Calculated properties

Fe2Cr3O12 (space group P2_1/c) / r²SCAN+U / highest zone-centre line's slope with pressure: 0.52 cm⁻¹ per GPa / highest zone-centre line's Grüneisen parameter: 0.01 / highest Raman-active line's slope with pressure: -0.42 cm⁻¹ per GPa / bulk modulus under hydrostatic pressure: 26 GPa / highest vibration at Γ, without the longitudinal shift: 1044 cm⁻¹